Calculated properties

Compound	Symmetry	Functional	Result
Ba3 Fe2 O9 Zn1	P$\bar{3}$m1, No. 164	r2SCAN+U	hyperbolic bandwidth 0.00 eV; mean interband ε″ (800–2500 nm) 15
Cd4 Pb1 Se4 Te1	Cm, No. 8	r2SCAN meta-GGA	formation energy per atom -0.64 eV atom⁻¹